DFT results

1. C<sub>10</sub>H<sub>10</sub>BrF<sub>6</sub>N<sub>2</sub>P [P2<sub>1</sub>/c, #14]: HSE computed least direct gap 4.87 eV, computed band gap with spin-orbit coupling 4.85 eV
2. Ag<sub>3</sub>SbSe<sub>2</sub>S<sub>2</sub> [C2, #5]: HSE computed least direct gap 1.07 eV, computed band gap with spin-orbit coupling 1.06 eV, computed least direct gap with spin-orbit coupling 1.06 eV
3. KNiRhS<sub>3</sub> [P2<sub>1</sub>/m, #11]: HSE computed least direct gap 2.08 eV
4. CaCd<sub>3</sub>Br<sub>8</sub> [R-3m, #166]: HSE computed least direct gap 4.10 eV, computed band gap with spin-orbit coupling 3.94 eV, computed least direct gap with spin-orbit coupling 3.94 eV
5. Cs3Sb2I9 [P-3m1]: HSE06, corrected for spin-orbit coupling computed least direct gap 1.87 eV
6. thallium(I) chromate [Pnma, #62]: HSE computed least direct gap 3.54 eV, computed band gap with spin-orbit coupling 3.25 eV, computed least direct gap with spin-orbit coupling 3.50 eV
7. CsLiTcI<sub>6</sub> [P312, #149]: HSE computed least direct gap 2.04 eV
8. BaFe(SeO4)2 [P-1]: HSE computed least direct gap 2.89 eV
9. AgCrZrS4 [P2/m]: HSE computed least direct gap 1.36 eV
10. Sr<sub>2</sub>CaP<sub>2</sub> [Cmc2<sub>1</sub>, #36]: HSE computed least direct gap 2.10 eV, computed band gap with spin-orbit coupling 2.10 eV
11. calcium metavanadate [C2/m, #12]: r²SCAN computed least direct gap 3.23 eV
12. Hf<sub>3</sub>ZrO<sub>8</sub> [P-1, #2]: HSE computed least direct gap 5.86 eV, computed band gap with spin-orbit coupling 5.69 eV